crystal, space group, theory, remark, result
BeZnO₂, Pca2₁, HSE06, -, total magnetic moment 0.00 μB per formula unit
wurtzite-stannite MgCu₂SiSe₄, -, r²SCANh, -, magnetic moment per formula unit 0.00 μB
TcLiRbCl₆, P3̄1c, r²SCAN+rVV10, -, magnetic moment per formula unit 0.00 μB
MnLaGeF, P4/nmm, r²SCAN+rVV10, -, net magnetic moment 0.00 μB per formula unit
MgLiFrI₄, Ama2, r²SCAN, -, total magnetic moment 0.00 μB per formula unit
Sc3AsTe2, R-3m, PBEsol, -, total spin moment per formula unit 0.00 μB
BaLa2Te4, I-42d, r²SCAN+rVV10, -, total magnetic moment 0.00 μB per formula unit
ErOF, P4/nmm, LDA, other calculations of this phase find no net moment, magnetic moment 3.0 μB/formula unit
NaLa2S3, P-3m1, r²SCAN, -, total magnetic moment 0.00 μB per formula unit
Pd₅SrP₃, Cmcm, r²SCAN, -, magnetic moment 0.00 μB per formula unit
TaBa₂TlO₆, C2/m, r²SCAN, -, net moment 0.00 μB/formula unit
ZrScF₆, Fm3̄m, PBE, -, net moment 1.00 μB/formula unit
Al₃GaRu₂, P4mm, r²SCAN+rVV10, -, total magnetic moment 0.00 μB/formula unit
AuCuSe₂, C2/m, r²SCAN+rVV10, -, magnetic moment 0.00 μB/formula unit
CrIn₂₄Si₁₁S₃₆, P1, r²SCAN+rVV10, the magnetic order is undecided, magnetic moment 4.00 μB per formula unit
TlCsSiSe₃, C2/m, r²SCAN+rVV10, -, total spin moment 0.00 μB per formula unit
Ru₂Pu, Fd3̄m, r²SCAN, doubtful, magnetic moment per formula unit 3.37 μB
SnBeAg₂Te₄, I4̄2m, r²SCANh, -, magnetic moment 0.00 μB per formula unit
ThLiTe₂, Fm3̄m, PBE, -, net moment per formula unit 0.00 μB
Ni₅Cd, P6̄2m, WC, another spin order may be lower, total spin moment 2.14 μB per formula unit
trifluorochlorosilane (SiClF₃), P2₁/c, r²SCAN+rVV10, -, net magnetic moment 0.00 μB per formula unit
ZrNiS₂, P3m1, r²SCAN, -, net magnetic moment 0.00 μB per formula unit
GeOS, Cmc2₁, r²SCAN+rVV10, -, magnetic moment 0.00 μB/formula unit
Mg₂₉Y₄Li₃, P3m1, r²SCAN, -, total magnetic moment 0.00 μB per formula unit
Pb₃Sr₂O₈, C2/m, HSE06, -, magnetic moment 0.00 μB per formula unit
Lu₂CI₂, P3̄m1, r²SCAN+rVV10, -, magnetic moment 0.00 μB per formula unit
Zn₄Ba₄Ge₁₉, I4̄2m, r²SCAN, -, total spin moment per formula unit 0.00 μB
NiVBaAs₂, I4̄m2, PBEsol, another spin order may be lower, total magnetization per formula unit 1.02 μ_B
PaCe₂K₃Se₆, C2/m, r²SCAN+rVV10, -, total magnetic moment 4.00 μB/formula unit
Al₃ScSiC₄, P3m1, r²SCAN, -, magnetic moment per formula unit 0.00 μB
BaPu(BO3)2, R-3, r²SCAN, -, magnetic moment 4.0 μB per formula unit
Pd₅V, P4/mmm, r²SCAN, -, total magnetic moment 0.00 μB per formula unit